Simulation summary

Task: estimate the DFT (r2SCAN) result for SrNb2O6 (Pbam, #55).
Answer: wavenumber of the most intense infrared band 170 cm-1, IR intensity of the most intense mode 4566 km/mol, combined IR intensity of all vibrational modes 15379 km/mol and highest polar LO phonon frequency 875 cm-1

Task: estimate the DFT (r2SCAN) result for BaLa2PtO5 (P4/mbm, #127).
Answer: wavenumber of the most intense infrared band 555 cm-1, IR intensity of the most intense mode 1706 km/mol, combined IR intensity of all vibrational modes 7602 km/mol and highest polar LO phonon frequency 669 cm-1

Q: What does r²SCAN+U+rVV10 and HSE06 give for FeWO4Cl (P4/nmm, #129)?
A: The wavenumber of the most intense infrared band is 827 cm-1, the IR intensity of the most intense mode is 4566 km/mol, the combined IR intensity of all vibrational modes is 7122 km/mol and the highest polar LO phonon frequency is 994 cm-1.

Q: What does DFT (r2SCAN) give for Fe3Al2Si3 (P-1, #2)?
A: The wavenumber of the most intense infrared band is 353 cm-1, the IR intensity of the most intense mode is 1596 km/mol, the combined IR intensity of all vibrational modes is 11225 km/mol and the highest polar LO phonon frequency is 522 cm-1.

Task: estimate the r²SCAN+rVV10 and r²SCAN result for Ca3P2 (C2/m, #12).
Answer: wavenumber of the most intense infrared band 260 cm-1, IR intensity of the most intense mode 487 km/mol, combined IR intensity of all vibrational modes 2603 km/mol and highest polar LO phonon frequency 366 cm-1

Q: What does DFT (r2SCAN) give for CuAu2PS4 (P1)?
A: The wavenumber of the most intense infrared band is 501 cm-1, the IR intensity of the most intense mode is 601 km/mol, the combined IR intensity of all vibrational modes is 1684 km/mol and the highest polar LO phonon frequency is 523 cm-1.

Q: What does r²SCAN+U and HSE06 give for NiGaCrO4 (P4122)?
A: The wavenumber of the most intense infrared band is 449 cm-1, the IR intensity of the most intense mode is 1046 km/mol, the combined IR intensity of all vibrational modes is 4382 km/mol and the highest polar LO phonon frequency is 743 cm-1.

Q: What does r²SCAN+U+rVV10 and HSE06 give for RbMnBr3 (P63/mmc, #194)?
A: The wavenumber of the most intense infrared band is 193 cm-1, the IR intensity of the most intense mode is 192 km/mol, the combined IR intensity of all vibrational modes is 479 km/mol and the highest polar LO phonon frequency is 220 cm-1.

Task: estimate the DFT (r2SCAN) result for WO3 (Pbcn).
Answer: wavenumber of the most intense infrared band 597 cm-1, IR intensity of the most intense mode 2014 km/mol, combined IR intensity of all vibrational modes 9340 km/mol and highest polar LO phonon frequency 1050 cm-1

Q: What does DFT (r2SCAN) give for CoSbS (Pbca)?
A: The wavenumber of the most intense infrared band is 212 cm-1, the IR intensity of the most intense mode is 159 km/mol, the combined IR intensity of all vibrational modes is 859 km/mol and the highest polar LO phonon frequency is 367 cm-1.

Q: What does r²SCAN+rVV10 and r²SCAN give for RbYbI3 (Pnma)?
A: The wavenumber of the most intense infrared band is 97 cm-1, the IR intensity of the most intense mode is 67.3 km/mol, the combined IR intensity of all vibrational modes is 233 km/mol and the highest polar LO phonon frequency is 131 cm-1.

Q: What does DFT (r2SCAN) give for Li2SrGeS4 (I-42m, #121)?
A: The wavenumber of the most intense infrared band is 368 cm-1, the IR intensity of the most intense mode is 1390 km/mol, the combined IR intensity of all vibrational modes is 2866 km/mol and the highest polar LO phonon frequency is 450 cm-1.